Calculations on LaInAs₂O₈ (No. 82) with HSE06 yield an electronic permittivity of 3.79, a refractive index of 1.95, a birefringence of 0.039, a reflectance below the gap of 0.103 and an electronic polarisability of 16.8 Å³ per formula unit.
Calculations on MgCu2 (Cmcm) with r2SCAN+rVV10 yield an energy of formation of 0.0 eV per atom. In the lab, MgCu2 (cubic, Fd-3m) shows a formation enthalpy of -35.1 kJ/mol (298 K).
Calculations on BiSn₄In₂ (No. 65) with r²SCAN yield a field gradient Vzz (In) of 5.49 ×10²¹ V/m², a field gradient's asymmetry (In) of 0.94, a quadrupole coupling size (In) of 103 MHz, a highest NQR line (In) of 15.8 MHz, a field gradient Vzz (Bi) of 14.1 ×10²¹ V/m² and a field gradient's asymmetry (Bi) of 0.08.
With r2SCAN shifted to the HSE06 gap, we obtain for RhPaSbH (No. 156) a calculated onset above band gap of 0.27 eV, an onset of direct absorption at 10 per μm of 0.90 eV, a direct absorption at 589 nm of 67 per μm and an efficiency of an ideal solar cell 0.5 μm thick by direct absorption of 13.6 %.
Calculations on AcNpO5 (Immm) with r2SCAN shifted to the HSE06 gap yield a refractive index at long wavelengths of 2.04, an electronic permittivity of 4.18, a refractive index at 589 nm of 2.12, a birefringence at long wavelengths of 0.019, a birefringence at 589 nm of 0.055 and a Abbe number of 18.
Calculations on Pt₃PdGe₂ (No. 26) with r²SCAN yield a field gradient Vzz (Pd) of 1.56 ×10²¹ V/m², a quadrupole coupling size (Pd) of 24.8 MHz and a highest NQR line (Pd) of 6.99 MHz.
Calculations on AgRb₂Cl₇ (No. 12) with r2SCAN+rVV10 yield an electrons per atom (filled shells, Rb 4p) of 6.0, a band centre from the valence band top (filled shells, Rb 4p) of -8.83 eV, an electrons per atom (filled shells, Ag 4d) of 9.3, a band centre from the valence band top (filled shells, Ag 4d) of -4.18 eV, an electrons per atom (filled shells, Cl 3p) of 5.4 and a band centre from the valence band top (filled shells, Cl 3p) of -1.74 eV.
With mBEEF, we obtain for WZnO₄ (No. 13) (P = 20 GPa) a calculated smallest direct gap of 3.262 eV.
With PBE0, we obtain for the Ti-B pair (Ti_{Mg}–B_{Mg}) in MgO (remark: B_Mg–Ti_Mg can rearrange into a lower defect) a binding energy (positive if they attract) (B_Mg(+1) + Ti_Mg(+2) → B_Mg–Ti_Mg(+3)) of 0.08 eV, a binding energy (positive if they attract) (B_Mg(+1) + Ti_Mg(+1) → B_Mg–Ti_Mg(+2)) of 0.12 eV, a binding energy (positive if they attract) (B_Mg(+1) + Ti_Mg(0) → B_Mg–Ti_Mg(+1)) of 0.19 eV, a binding energy (positive if they attract) (B_Mg(0) + Ti_Mg(0) → B_Mg–Ti_Mg(0)) of 0.16 eV and a binding energy (positive if they attract) (B_Mg(-1) + Ti_Mg(0) → B_Mg–Ti_Mg(-1)) of 0.60 eV.
With HSE06 + SOC, we obtain for holes in Sr3Ga2N4 (Pnna) a Seebeck coefficient at 300 K (doping 1e+18 per cm³) of 747 μV/K, a Seebeck coefficient at 300 K (doping 1e+19 per cm³) of 549 μV/K, a Seebeck coefficient at 300 K (doping 1e+20 per cm³) of 351 μV/K and a Seebeck coefficient at 300 K (doping 1e+21 per cm³) of 157 μV/K.
Calculations on Mg5Cu12Al12 (I-43m) with r²SCAN yield a root-mean-square Fermi velocity of 5.09 10⁵ m/s, a plasma frequency along a of 3.88 eV, a plasma frequency along b of 3.88 eV and a plasma frequency along c of 3.88 eV.
Calculations on alpha-KrF₂ (P = 2 GPa) with r2SCAN+D3(BJ) yield a calculated smallest direct gap of 3.453 eV.
Calculations on Np₂O₂Cl₅ (No. 12) with r2SCAN+U yield an energy of formation of -2.4 eV per atom.
With r2SCAN+U shifted to the HSE06 gap, we obtain for BaLaFeO4 (Pnma) an onset of direct absorption at 1 per μm of 3.64 eV, a calculated onset above band gap of 0.11 eV, an onset of direct absorption at 10 per μm of 4.49 eV, a direct absorption at 589 nm of 0.00 per μm and an efficiency of an ideal solar cell 0.5 μm thick by direct absorption of 0.7 %.
With HSEsol, we obtain for NaBiF6 (R-3) a calculated band gap of 5.8 eV.
With r²SCAN, we obtain for Bi₂Zr₂Hf₃ (No. 12) a states at the Fermi level per eV per atom of its element (Hf 5d) of 0.88, a states at the Fermi level per eV per atom of its element (Zr 4d) of 0.78, a states at the Fermi level per eV per atom of its element (Bi 6s) of 0.014 and a states at the Fermi level per eV per atom of its element (Bi 6p) of 0.096.
With r²SCAN, we obtain for PtPd₃V₂ (No. 25) a calculated band gap with spin-orbit coupling of 0.00 eV.
Calculations on V₂O₃ (No. 2) with r2SCAN+U yield an elastic constant (C24) of 35.2 GPa, an elastic constant (C25) of 8.3 GPa, an elastic constant (C26) of -4.7 GPa, an elastic constant (C34) of -22.1 GPa, an elastic constant (C35) of 15.2 GPa and an elastic constant (C36) of 8.3 GPa.
With r²SCAN, we obtain for Ge4O7 (P21/c) a net moment of 0.0 μB per atom.
With r2SCAN+rVV10, we obtain for I41/amd YSi2(103) on P63/mmc GaSe(0001) (remark: this method failed a lab check: work of separation) a work of separation of 0.343 J/m².
With r2SCAN+U, we obtain for UHgCsBr₆ (No. 163) an energy above hull of 132 meV/atom and a density of 4.42 g/cm³.
With r²SCAN, we obtain for KPdCmO₃ (No. 12) a mean electron mass of 0.55 electron masses.
Calculations on Rb₂Te₂ (No. 189) with HSE06 yield a calculated band gap of 1.2 eV.
With r2SCAN+rVV10 with HSE06 band edges, we obtain for P42/mnm TiO2(101) on P212121 BaSiO3(001) a valence offset (film less substrate) of 1.59 eV and a conduction offset (film less substrate) of -1.49 eV.